We ran PBEsol on NaAg2PoF in P4/mmm (remark: doubtful: the cell and its end members may not have kept one structure) and found that its ΔH_mix relative to Na3PoF (Pm-3m) and Ag3PoF (Pm-3m) is -30.48 meV/atom.